DFT results

full-Heusler AlRu2Cr by MACE-MPA-0 (machine-learned potential) (remark: not the ground state) -> unit cell volume 215.8 Å³, number of atoms in the cell 16
CuMnGaSe3 (Cm) by r2SCAN+rVV10 -> unit cell volume 270.2 Å³, number of formula units Z 2